Simulation summary

Crystal; Symmetry; Functional; Result
CuBi2S4; C2/m; MACE-MPA-0 (machine-learned potential); "volume of the conventional unit cell 648.6 Å³; number of formula units Z 4; volume per atom 23.16 Å³"
SrHf₂O₅; #38; r2SCAN meta-GGA; "volume of the unit cell 219.4 Å³; number of formula units Z 2"
ThV₂O₆; #139; r2SCAN+rVV10; cell volume (18 atoms) 223.6 Å³
CsCl-type TlF; -; HSE06 hybrid DFT; "cell volume 39.60 Å³; number of formula units Z 1"